beta-trisilicon tetranitride, Si antisite on the N site / hybrid DFT (HSE06) / metastable (1+/0) thermodynamic transition level above the valence band edge 3.68 eV / metastable (1+/0) thermodynamic transition level below the conduction band edge 2.10 eV / metastable (0/1-) thermodynamic transition level above the valence band edge 2.79 eV / metastable (0/1-) thermodynamic transition level below the conduction band edge 2.99 eV
bixbyite indium sesquioxide, substitutional Ti impurity at the In site complexed with an In-site vacancy / DFT (r2SCAN) (remark: the host may rearrange around Ti_In–v_In(+1)) / metastable (1+/0) thermodynamic transition level above the valence band edge 1.03 eV
m-hafnium dioxide, Hf-site vacancy / hybrid DFT (HSE06) (remark: the host may rearrange around v_Hf(-1)) / metastable (1-/2-) thermodynamic transition level above the valence band edge 2.11 eV / metastable (1-/2-) thermodynamic transition level below the conduction band edge 3.58 eV